First-principles data

Cs2In2SiSe6 in I4/mcm; r2SCAN+rVV10; density 4.47 g/cm³; energy above competing phases 3 meV/atom; cohesive energy 3.51 eV/atom
Nb2CoAl3 in R-3m; r2SCAN; density 6.07 g/cm³; energy above competing phases 10 meV/atom; cohesive energy 5.19 eV/atom; states at Fermi level 0.50 per eV per atom
tetragonal TiSnO3; r2SCAN; density 5.37 g/cm³; energy above competing phases 94 meV/atom; cohesive energy 5.76 eV/atom
LaZnAl2Ga in I4mm; r2SCAN; density 5.473 g/cm³; mean distance to the nearest neighbour 2.665 Å; lattice constant a 4.280 Å; lattice constant c 10.87 Å; mean distance from the Ga site to its 5 nearest neighbours 2.605 Å
NiWSiO6 in P1; r2SCAN+U; density 5.88 g/cm³; energy above competing phases 27 meV/atom
Sr4CaTi4VN10 in P21/m; r2SCAN; density 4.54 g/cm³; energy above competing phases 38 meV/atom; cohesive energy 5.57 eV/atom; states at Fermi level 0.09 per eV per atom
L10 FePt in P4/mmm; r2SCAN; density 14.98 g/cm³; energy above competing phases -49 meV/atom; cohesive energy 5.51 eV/atom; states at Fermi level 0.62 per eV per atom; vs experimental value: FePt (tetraferroplatinum, P4/mmm): density = 15.07 g/cm³
amorphous Zn51Al35Ga7Mg7 oxide; r2SCAN+rVV10 (remark: a learned potential made the glass); density 4.32 g/cm³